{"formula": "DyCuW₂O₈", "sg": "P1̄, No. 2", "case": "electrons", "xc": "HSE", "Seebeck coefficient at 300 K (doping 1e+18 per cm³) [μV/K]": -611, "Seebeck coefficient at 300 K (doping 1e+19 per cm³) [μV/K]": -413, "Seebeck coefficient at 300 K (doping 1e+20 per cm³) [μV/K]": -219, "Seebeck coefficient at 300 K (doping 1e+21 per cm³) [μV/K]": -67}
{"formula": "Ba₂OsH₆", "sg": "Fm3̄m, No. 225", "case": "holes", "xc": "HSE06+SOC", "Seebeck coefficient at 300 K (doping 1e+18 per cm³) [μV/K]": 661, "Seebeck coefficient at 300 K (doping 1e+19 per cm³) [μV/K]": 463, "Seebeck coefficient at 300 K (doping 1e+20 per cm³) [μV/K]": 268, "Seebeck coefficient at 300 K (doping 1e+21 per cm³) [μV/K]": 99}
{"formula": "chalcopyrite MgSiP₂", "case": "holes", "xc": "r2SCAN+SOC", "Seebeck coefficient at 300 K (doping 1e+18 per cm³) [μV/K]": 431, "Seebeck coefficient at 300 K (doping 1e+19 per cm³) [μV/K]": 251, "Seebeck coefficient at 300 K (doping 1e+20 per cm³) [μV/K]": 159, "Seebeck coefficient at 300 K (doping 1e+21 per cm³) [μV/K]": 103}
{"formula": "KBiS₂", "sg": "R3̄m, No. 166", "case": "electrons", "xc": "HSE06+SOC", "Seebeck coefficient at 300 K (doping 1e+18 per cm³) [μV/K]": -389, "Seebeck coefficient at 300 K (doping 1e+19 per cm³) [μV/K]": -202, "Seebeck coefficient at 300 K (doping 1e+20 per cm³) [μV/K]": -73}
{"formula": "Na₅GaGe₂", "sg": "P2₁/m, No. 11", "case": "electrons", "xc": "r2SCAN+SOC", "remark": "The undoped crystal's own electrons and holes change the coefficient by 10 μV/K or more up to 10¹⁸ per cm³ at 600 K and up to 10¹⁹ at 900 K, and the second set's often at heavier doping and lower temperature too. Those values hang on the gap, and on giving electrons and holes the same relaxation time. r2SCAN usually makes a gap too narrow. HSE06 gives these bands a gap of 0.38 eV", "Seebeck coefficient at 300 K (doping 1e+18 per cm³) [μV/K]": -259, "Seebeck coefficient at 300 K (doping 1e+19 per cm³) [μV/K]": -103, "Seebeck coefficient at 300 K (doping 1e+20 per cm³) [μV/K]": -90, "Seebeck coefficient at 300 K (doping 1e+21 per cm³) [μV/K]": -40}
{"formula": "ZnSeO₄", "sg": "Cmcm, No. 63", "case": "holes", "xc": "HSE06+SOC", "Seebeck coefficient at 300 K (doping 1e+18 per cm³) [μV/K]": 636, "Seebeck coefficient at 300 K (doping 1e+19 per cm³) [μV/K]": 438, "Seebeck coefficient at 300 K (doping 1e+20 per cm³) [μV/K]": 245, "Seebeck coefficient at 300 K (doping 1e+21 per cm³) [μV/K]": 87}
{"formula": "K₃Na₂LiTeO₆", "sg": "Cc, No. 9", "case": "holes", "xc": "HSE06+SOC", "remark": "The holes are so heavy that they may hop rather than move in bands, which the calculation assumes", "Seebeck coefficient at 300 K (doping 1e+18 per cm³) [μV/K]": 739, "Seebeck coefficient at 300 K (doping 1e+19 per cm³) [μV/K]": 541, "Seebeck coefficient at 300 K (doping 1e+20 per cm³) [μV/K]": 343, "Seebeck coefficient at 300 K (doping 1e+21 per cm³) [μV/K]": 154}
{"formula": "CdC₂H₃PO₃·H₂O", "sg": "Pmn2₁, No. 31", "case": "electrons", "xc": "HSE06+SOC", "Seebeck coefficient at 300 K (doping 1e+18 per cm³) [μV/K]": -495, "Seebeck coefficient at 300 K (doping 1e+19 per cm³) [μV/K]": -301, "Seebeck coefficient at 300 K (doping 1e+20 per cm³) [μV/K]": -141, "Seebeck coefficient at 300 K (doping 1e+21 per cm³) [μV/K]": -69}
{"formula": "Sc2Rh5SiB2", "sg": "P4/mbm", "case": "electrons", "xc": "HSE06+SOC", "Seebeck coefficient at 300 K (doping 1e+18 per cm³) [μV/K]": -9, "Seebeck coefficient at 300 K (doping 1e+19 per cm³) [μV/K]": -9, "Seebeck coefficient at 300 K (doping 1e+20 per cm³) [μV/K]": -9, "Seebeck coefficient at 300 K (doping 1e+21 per cm³) [μV/K]": -5}
{"formula": "Cd₃Zn₂TeSe₄", "sg": "Imm2, No. 44", "case": "holes", "xc": "HSE06+SOC", "Seebeck coefficient at 300 K (doping 1e+18 per cm³) [μV/K]": 504, "Seebeck coefficient at 300 K (doping 1e+19 per cm³) [μV/K]": 307, "Seebeck coefficient at 300 K (doping 1e+20 per cm³) [μV/K]": 117, "Seebeck coefficient at 300 K (doping 1e+21 per cm³) [μV/K]": 16}
{"formula": "LuTe3", "sg": "Cmcm", "case": "electrons", "xc": "r2SCAN+SOC", "remark": "The undoped crystal's own electrons and holes change the coefficient by 10 μV/K or more up to 10²¹ per cm³ at 300 K, up to 10²¹ at 600 K and up to 10²¹ at 900 K, and the second set's often at heavier doping and lower temperature too. Those values hang on the overlap, and on giving electrons and holes the same relaxation time. r2SCAN can close a real gap", "Seebeck coefficient at 300 K (doping 1e+18 per cm³) [μV/K]": -4, "Seebeck coefficient at 300 K (doping 1e+19 per cm³) [μV/K]": -4, "Seebeck coefficient at 300 K (doping 1e+21 per cm³) [μV/K]": -2}
{"formula": "InSbSe₃", "sg": "Cmc2₁, No. 36", "case": "electrons", "xc": "r2SCAN+SOC", "remark": "The undoped crystal's own electrons and holes change the coefficient by 10 μV/K or more up to 10¹⁸ per cm³ at 600 K and up to 10¹⁹ at 900 K, and the second set's often at heavier doping and lower temperature too. Those values hang on the gap, and on giving electrons and holes the same relaxation time. r2SCAN usually makes a gap too narrow. HSE06 gives these bands a gap of 0.58 eV", "Seebeck coefficient at 300 K (doping 1e+18 per cm³) [μV/K]": -341, "Seebeck coefficient at 300 K (doping 1e+19 per cm³) [μV/K]": -169, "Seebeck coefficient at 300 K (doping 1e+20 per cm³) [μV/K]": -65, "Seebeck coefficient at 300 K (doping 1e+21 per cm³) [μV/K]": -42}
{"formula": "CsMo₃S₃", "sg": "P6₃/m, No. 176", "case": "holes", "xc": "r2SCAN+SOC", "remark": "The undoped crystal's own electrons and holes change the coefficient by 10 μV/K or more up to 10²⁰ per cm³ at 300 K, up to 10²⁰ at 600 K and up to 10²⁰ at 900 K, and the second set's often at heavier doping and lower temperature too. Those values, of which some even have their sign reversed, hang on the gap, and on giving electrons and holes the same relaxation time. r2SCAN usually makes a gap too narrow. HSE06 gives these bands a gap of 0.02 eV", "Seebeck coefficient at 300 K (doping 1e+18 per cm³) [μV/K]": 0, "Seebeck coefficient at 300 K (doping 1e+19 per cm³) [μV/K]": 4}
{"formula": "PrP5", "sg": "P21/m", "case": "holes", "xc": "r2SCAN+SOC", "remark": "The undoped crystal's own electrons and holes change the coefficient by 10 μV/K or more up to 10¹⁸ per cm³ at 300 K, up to 10²⁰ at 600 K and up to 10²⁰ at 900 K, and the second set's often at heavier doping and lower temperature too. Those values, of which some even have their sign reversed, hang on the gap, and on giving electrons and holes the same relaxation time. r2SCAN usually makes a gap too narrow. In the DFT code and without spin-orbit coupling, HSE06 gives these bands a gap of 0.53 eV", "Seebeck coefficient at 300 K (doping 1e+18 per cm³) [μV/K]": 138, "Seebeck coefficient at 300 K (doping 1e+19 per cm³) [μV/K]": 263, "Seebeck coefficient at 300 K (doping 1e+20 per cm³) [μV/K]": 115, "Seebeck coefficient at 300 K (doping 1e+21 per cm³) [μV/K]": 48}
{"formula": "BaSn₃Te₄", "sg": "Cmmm, No. 65", "case": "holes", "xc": "r2SCAN+SOC", "remark": "The undoped crystal's own electrons and holes change the coefficient by 10 μV/K or more up to 10¹⁸ per cm³ at 600 K and up to 10¹⁹ at 900 K, and the second set's often at heavier doping and lower temperature too. Those values, of which some even have their sign reversed, hang on the gap, and on giving electrons and holes the same relaxation time. r2SCAN usually makes a gap too narrow. HSE06 gives these bands a gap of 0.41 eV", "Seebeck coefficient at 300 K (doping 1e+18 per cm³) [μV/K]": 198, "Seebeck coefficient at 300 K (doping 1e+19 per cm³) [μV/K]": 97, "Seebeck coefficient at 300 K (doping 1e+20 per cm³) [μV/K]": 103, "Seebeck coefficient at 300 K (doping 1e+21 per cm³) [μV/K]": 52}
{"formula": "CsCa(N₃)₃·H₂O", "sg": "P1̄, No. 2", "case": "holes", "xc": "r2SCAN+SOC", "remark": "The holes are so heavy that they may hop rather than move in bands, which the calculation assumes", "Seebeck coefficient at 300 K (doping 1e+18 per cm³) [μV/K]": 703, "Seebeck coefficient at 300 K (doping 1e+19 per cm³) [μV/K]": 505, "Seebeck coefficient at 300 K (doping 1e+20 per cm³) [μV/K]": 307, "Seebeck coefficient at 300 K (doping 1e+21 per cm³) [μV/K]": 113}